{"compound": "Hg3MgS2Se2", "space_group": "Cmm2", "method": "r²SCAN", "conventional cell volume (16 atoms) [Å³]": 430.8}
{"compound": "WCrGe", "space_group": "I4/mmm", "method": "r²SCAN", "conventional cell volume (12 atoms) [Å³]": 182.9}
{"compound": "Li3Cu2In5O10", "space_group": "R3m", "method": "r²SCAN", "conventional cell volume (hexagonal axes, 60 atoms) [Å³]": 753.6}
{"compound": "TiNb2O6", "space_group": "P4_2/mnm", "method": "r2SCAN+U+rVV10", "conventional cell volume (Z = 2) [Å³]": 203.2, "volume per atom [Å³]": 11.29}
{"compound": "Sc3Pd2Au", "space_group": "P4/mmm", "method": "MACE-MPA-0 (machine-learned potential)", "conventional cell volume (Z = 1) [Å³]": 112.3, "volume per atom [Å³]": 18.72}
{"compound": "Heusler Pd2TiIn", "method": "r²SCAN", "conventional cell volume [Å³]": 262.2, "number of atoms in the cell": 16, "volume per atom [Å³]": 16.39}
{"compound": "PbZnSnS4", "space_group": "R3m", "method": "PBE+D3(BJ)", "conventional cell volume (hexagonal axes) [Å³]": 528.5, "number of atoms in the cell": 21}
{"compound": "Mg3ZnSn2O8", "space_group": "P-3m1", "method": "GGA-PBEsol", "conventional cell volume [Å³]": 168.3, "number of formula units Z": 1, "volume per atom [Å³]": 12.02}
{"compound": "rock-salt YbSe", "space_group": "Fm-3m", "method": "r2SCAN-L", "conventional cell volume [Å³]": 199.0, "number of formula units Z": 4}
{"compound": "GeScSbS4", "space_group": "I-4m2", "method": "PET-OMat-S (machine-learned potential)", "conventional cell volume (14 atoms) [Å³]": 311.5}
{"compound": "Mg2HgZn2Te5", "space_group": "R3m", "method": "LDA", "conventional cell volume (hexagonal axes, 30 atoms) [Å³]": 936.8}
{"compound": "UAu2Si2", "space_group": "P4/nmm", "method": "HSE", "remark": "not the ground state", "conventional cell volume (Z = 2) [Å³]": 190.6}
{"compound": "CdO", "space_group": "F-43m", "method": "PBE+D3", "conventional cell volume [Å³]": 135.5, "number of atoms in the cell": 8}
{"compound": "CuPt-ordered In2PAs", "method": "GGA-PBEsol", "conventional cell volume (hexagonal axes) [Å³]": 319.5, "number of formula units Z": 3}
{"compound": "Mg2In", "space_group": "Pmmn", "method": "GGA-PBEsol", "conventional cell volume (6 atoms) [Å³]": 135.0}
{"compound": "BaYF6", "space_group": "P-1", "method": "r²SCAN", "conventional cell volume [Å³]": 482.6, "number of formula units Z": 4}
{"compound": "GeSi3C3Sn", "space_group": "Cm", "method": "GGA-PBE", "conventional cell volume (16 atoms) [Å³]": 231.8}
{"compound": "V4ZnCuC2", "space_group": "P-6m2", "method": "SOGGA11", "conventional cell volume (Z = 1) [Å³]": 99.05}
{"compound": "Cs3RhH4", "space_group": "I4/mmm", "method": "r²SCAN", "conventional cell volume [Å³]": 347.2, "number of atoms in the cell": 16, "volume per atom [Å³]": 21.70}
{"compound": "YAuInAl4", "space_group": "P4/mmm", "method": "SevenNet-l3i5 (machine-learned potential)", "conventional cell volume (Z = 1) [Å³]": 141.1, "volume per atom [Å³]": 20.16}
{"compound": "Rb2NaLaBr6", "space_group": "P21/c", "method": "r2SCAN+rVV10", "conventional cell volume (Z = 2) [Å³]": 708.6, "volume per atom [Å³]": 35.43}
{"compound": "Li2Zn", "space_group": "P6/mmm", "method": "WC", "conventional cell volume (3 atoms) [Å³]": 43.40}
{"compound": "CaNiAu", "space_group": "Imma", "method": "r²SCAN", "conventional cell volume [Å³]": 215.3, "number of formula units Z": 4}
{"compound": "C40 vanadium disilicide", "method": "PET-OMat-S (machine-learned potential)", "conventional cell volume (9 atoms) [Å³]": 115.3}
{"compound": "Ta2Mo2C3", "space_group": "R3m", "method": "optPBE-vdW", "conventional cell volume (hexagonal axes) [Å³]": 251.2, "number of formula units Z": 3, "volume per atom [Å³]": 11.96}
{"compound": "LiHf3N4", "space_group": "R-3m", "method": "r²SCAN", "conventional cell volume (hexagonal axes, Z = 3) [Å³]": 277.0}
{"compound": "NaLiTa2O6", "space_group": "Cmmm", "method": "LDA", "conventional cell volume [Å³]": 226.6, "number of formula units Z": 2}
{"compound": "FePdPt", "space_group": "P4/mmm", "method": "r²SCAN", "conventional cell volume [Å³]": 171.5, "number of atoms in the cell": 12}
{"compound": "In3BiO7", "space_group": "Cmcm", "method": "SevenNet-0 (machine-learned potential)", "conventional cell volume (44 atoms) [Å³]": 590.2}
{"compound": "Zn7BeSe7Te", "space_group": "P3m1", "method": "r²SCAN", "conventional cell volume [Å³]": 364.4, "number of atoms in the cell": 16}
{"compound": "zinc metastannate", "space_group": "R32", "method": "rigid-ion Morse (force field)", "conventional cell volume (hexagonal axes) [Å³]": 334.3, "number of atoms in the cell": 30}
{"compound": "thorium sesquisulfide", "space_group": "Pnma", "method": "B3LYP", "conventional cell volume [Å³]": 490.2, "number of formula units Z": 4}